Calculated properties

With r2SCAN, we obtain for AmBe2K2F8 (R-3m, #166) a total magnetic moment of 7.00 μB/formula unit.
Calculations on FeOCl (Pmmn, #59) with r2SCAN+U yield a total magnetic moment of 0.00 μB per formula unit.
Calculations on Fe2SmSi2 (I4/mmm, #139) with r2SCAN (remark: 4f moments left out) yield a net moment per formula unit of 5.06 μB.
With HSE06+D3, we obtain for rhombohedral CrBr3 (remark: D3 may have made this false) a net moment per formula unit of 3.0 μB.
With r2SCAN+rVV10, we obtain for Cd3Mg2Se5 (I-4m2, #119) a magnetic moment per formula unit of 0.00 μB.
With r2SCAN+rVV10, we obtain for SnGeTe2 (R3m, #160) a magnetic moment of 0.00 μB per formula unit.
Calculations on L10 FeNi (P4/mmm) with PBE yield a magnetic moment of 3.27 μB per formula unit.
Calculations on Ni2PtFe (Imma, #74) with PBEsol (remark: another spin order may be lower) yield a net magnetic moment of 4.60 μB per formula unit.
With r2SCAN, we obtain for K3NaS2 (P-4m2) a total spin moment of 0.00 μB per formula unit.
With rVV10, we obtain for ReW3S7Te (P3m1) a total magnetic moment of 0.48 μB per formula unit.
With r2SCAN, we obtain for Al2InS4 (Fd-3m, #227) a magnetic moment of 0.00 μB/formula unit.
Calculations on cubic K2GeF6 with PBE0 yield a total spin moment per formula unit of 0.00 μB.
With r2SCAN, we obtain for BiAc2O3Br3 (P21/m, #11) a net magnetic moment of 0.00 μB per formula unit.
With r2SCAN+rVV10, we obtain for CdCuRbI6 (P2, #3) a magnetic moment of 0.00 μB per formula unit.
Calculations on NiCr3P4 (P-1, #2) with MS-B86bl (remark: not the ground state) yield a total spin moment of 3.42 μB/formula unit.
With r2SCAN+rVV10, we obtain for L11 PtPd (remark: the magnetic order is undecided) a total magnetic moment of 0.7 μB per formula unit.
With r2SCAN, we obtain for ZrFeBiSrO6 (R3, #146) (remark: not the ground state) a total magnetic moment of 5.0 μB per formula unit.
With r2SCAN, we obtain for Ir2Mn3Hf5 (R-3m, #166) a total magnetic moment per formula unit of 0.00 Bohr magnetons.
Calculations on SnRhGdH2 (P63/mmc, #194) with r2SCAN yield a total magnetic moment of 7.49 μB per formula unit.
With HSE06+D3, we obtain for ZrSe2S (P21/m, #11) a net moment of 0.00 μB/formula unit.
With r2SCAN, we obtain for SrGeN2 (P21/c) a magnetic moment of 0.00 μB per formula unit.
Calculations on MnMoVTi (F-43m, #216) with PBE yield a magnetic moment per formula unit of 0.00 μB.
With r2SCAN, we obtain for Pt2HfGa (P63/mmc) a magnetic moment per formula unit of 0.00 μB.
With PBEsol, we obtain for Mg2LaCa (Fm-3m, #225) a magnetic moment per formula unit of 0.00 μB.